Calculated properties

- carobbiite (KF), (110) facet, 15.0 Å thick film: PET-OMat-S (machine-learned potential) surface energy 0.4 J/m²
- PtNiGe [Pmmn], (100) surface, 7.0 Å film: DFT (PBEsol) surface energy 1.4 J/m²